Task: estimate the r²SCAN result for Sr2Au4Ga3Sb (P-4m2).
Answer: calculated density 9.54 g/cm³

Q: What does r²SCAN give for austenitic FeGaNi2?
A: The computed VBM–CBM gap is 0.00 eV.

Q: What does r²SCAN give for Au_Al in a-Al0.5N0.5 (Δμ_Au = Δμ_Al = 0 (each vs its fcc crystal), E_F − E_VBM = 0, site average) (remark: the same calculation in HSE06 failed its lab check in oxides; a learned potential made the glass)?
A: The E_f (q = +1) is 7.04 eV, the E_f (q = 0) is 7.14 eV, the E_f (q = -1) is 7.93 eV and the E_f (q = -2) is 9.12 eV.

Task: estimate the r²SCAN result for cubic IrSc4Zn (F-43m).
Answer: interstitial electron count per f.u. 0.23

Task: estimate the r²SCAN result for cubic CoS4Ti2 (Fd-3m).
Answer: wavelength of the dip in reflectivity 560 nm and reflectivity at the dip 27 %

Task: estimate the r²SCAN+rVV10 result for Zn3TeO4F4 (P2/c).
Answer: computed direct gap E_g^dir 2.11 eV

Task: estimate the r²SCAN+rVV10 result for monoclinic C9H3Cl3N4O5 (P21).
Answer: E_above_hull 530 meV atom⁻¹, cohesive energy per atom 4.82 eV/atom and calculated density 1.92 g/cm³

Q: What does r²SCAN give for tetragonal Ir6MnNi (P4/mmm)?
A: The ΔH_f is -0.08 eV/atom.

Task: estimate the HSE06+D3 result for Tl6Se2S (C2/m).
Answer: computed direct gap E_g^dir 0.93 eV, computed E_g (with SOC) 0.49 eV, calculated density 9.03 g/cm³ and energy relative to competing phases 7 meV atom⁻¹

Q: What does r²SCAN give for a (0001)-oriented surface of rhombohedral ClSbSr2 (R-3m)?
A: The surface energy γ is 0.28 J/m^2.

Q: What does r²SCAN give for rhombohedral BrF2K (R-3m)?
A: The V_zz(K) is 2.97 ×10²¹ V/m², the potassium electric field gradient (EFG) asymmetry parameter is 0.00, the abs(C_Q) for K is 4.32 MHz, the highest pure quadrupole resonance frequency of potassium is 2.16 MHz, the V_zz(Br) is 151 ×10²¹ V/m² and the bromine electric field gradient (EFG) asymmetry parameter is 0.00.

Q: What does r²SCAN+U give for monoclinic Cu5Mn2O18P4 (C2)?
A: The d_NN(P–O) is 1.51 Å, the d_NN(Mn–O) is 1.86 Å and the d_NN(Cu–O) is 1.88 Å.

Task: estimate the r²SCAN+U result for BaNiTeO6 (P312) (at 600 K).
Answer: median group speed of heat-carrying modes in the direction of best heat conduction 2.0 km/s and median phonon lifetime (heat-carrying modes, κ_max direction) 4.4 ps

Task: estimate the r²SCAN result for trigonal Al6Cu3Ni (P3m1).
Answer: computed VBM–CBM gap 0.00 eV

Q: What does HSE give for CsSn2Cl5 (I4/mcm)?
A: The computed direct gap E_g^dir is 3.93 eV, the computed E_g (with SOC) is 3.78 eV and the computed direct band gap with SOC is 3.88 eV.

Q: What does r²SCAN give for MgZn11Ga (C2/m)?
A: The V_zz(Mg) is 0.30 ×10²¹ V/m², the magnesium electric field gradient (EFG) asymmetry parameter is 0.35, the abs(C_Q) for Mg is 1.45 MHz, the highest pure quadrupole resonance frequency of magnesium is 0.424 MHz, the V_zz(Ga) is 1.52 ×10²¹ V/m² and the gallium electric field gradient (EFG) asymmetry parameter is 0.58.

Q: What does r²SCAN give for HfSiO4 (I41/amd) (-1% biaxial strain in the (001) plane)?
A: The strain energy per atom is 3.232 meV atom⁻¹ and the mean in-plane stress (negative in compression) is -4.574 GPa.

Q: What does r²SCAN + spin-orbit coupling give for free carriers (electrons) in half-Heusler yttrium platinum antimonide (remark: The undoped crystal's own electrons and holes change the coefficient by 10 μV/K or more up to 10¹⁸ per cm³ at 600 K and up to 10¹⁹ at 900 K, and the second set's often at heavier doping and lower temperature too. Those values, of which some even have their sign reversed, hang on the gap, and on giving electrons and holes the same relaxation time. HSE06 gives these bands a gap of 0.58 eV)?
A: The 300 K Seebeck coefficient when doped to 1e+18 carriers per cubic centimeter is -147 uV/K, the 300 K Seebeck coefficient when doped to 1e+19 carriers per cubic centimeter is -113 uV/K, the 300 K Seebeck coefficient when doped to 1e+20 carriers per cubic centimeter is -156 uV/K and the 300 K Seebeck coefficient when doped to 1e+21 carriers per cubic centimeter is -73 uV/K.

Q: What does r²SCAN, from the elastic constants give for tetragonal HfLu3Pt4Sn4 (I-42m)?
A: The compressional wave speed in the polycrystal is 3.88 km/s, the polycrystalline shear wave velocity v_s is 1.95 km/s and the θ_D from the elastic constants C_ij is 230 K.

Task: estimate the r²SCAN+rVV10 with HSE06 band edges result for Pbcn AlTaO4(010) on F-43m AlSb(110).
Answer: VBO (AlTaO4 relative to AlSb) -4.02 eV and CBO (AlTaO4 relative to AlSb) -0.594 eV

Task: estimate the r²SCAN+rVV10 result for monoclinic C6H3Ag2ClO4S (P21/c).
Answer: hole DOS effective mass 7.7 m_0, valence band effective density of states N_v at room temperature 5.3e+20 per cm³ and E(VB) − E(VB−1) 0.00 eV

Q: What does MACE-MPA-0 (machine-learned potential) give for tetragonal AsCsK2O4 (I-42m) (under uniaxial strain of -1% in the [110] direction)?
A: The mean atomic volume is 21.3 Å³ per atom.

Q: What does r²SCAN give for orthorhombic Nb4PdTa3 (Pmmm)?
A: The ω_p is 5.16 eV, the RMS Fermi velocity is 4.50 ×10⁵ m/s, the product of resistivity and mean free path is 9.01 ×10⁻¹⁶ Ω m², the plasma frequency along the direction where it is lowest is 4.52 eV, the largest principal plasma frequency is 5.90 eV and the resistivity–mean free path product along the best axis is 6.94 ×10⁻¹⁶ Ω m².

Q: What does r²SCAN give for tetragonal Au3Ga2Pt (P4/mmm)?
A: The ΔH_f is -0.18 eV/atom.

Q: What does GGA-PBEsol give for a (010)-oriented surface of wurtzite-derived zinc titanium nitride (film 6.5 angstroms in thickness)?
A: The computed minimum vertical band gap is 2.035 eV.

Task: estimate the r²SCAN result for CsK2Yb(PO4)2 (P-3m1).
Answer: E_above_hull 0.0 meV atom⁻¹, cohesive energy per atom 5.16 eV/atom, calculated density 4.38 g/cm³ and E_form (SOC) -2.745 eV/atom

Q: What does r²SCAN+rVV10 give for a bilayer with MgAl2Se4 on top of SnS?
A: The E_b is 14.15 meV Å⁻² and the interface spacing is 3.526 Å.

Q: What does r²SCAN give for trigonal Al6AsNP4 (P3m1) (at 8 GPa)?
A: The median optical transition energy is 5.609 eV.

Task: estimate the r²SCAN+rVV10 with HSE06 band edges result for Ti2AlN(0001) on B4C(010) (remark: this method failed a lab check: a barrier's change between two metals on one substrate).
Answer: n-SBH 2.31 eV and p-SBH 1.48 eV

Task: estimate the r²SCAN+U result for monoclinic Ba2FeO4 (P21/c) (300 K).
Answer: 3rd-order/2nd-order force ratio in percent for thermal displacements with classical statistics 18, percentage contribution of four-phonon processes to the scattering of heat-carrying phonons 19 and wave-like tunneling share of κ_L in percent 30

Q: What does r²SCAN give for CuAl2-type Ta2Ni (I4/mcm)?
A: The V_zz(Ta) is -8.99 ×10²¹ V/m², the tantalum electric field gradient (EFG) asymmetry parameter is 0.78, the abs(C_Q) for Ta is 689 MHz, the highest pure quadrupole resonance frequency of tantalum is 138 MHz, the V_zz(Ni) is 3.09 ×10²¹ V/m² and the nickel electric field gradient (EFG) asymmetry parameter is 0.00.

Task: estimate the HSE result for Ba4Zn2Al (R-3m).
Answer: mean atomic volume 40.4 Å³ per atom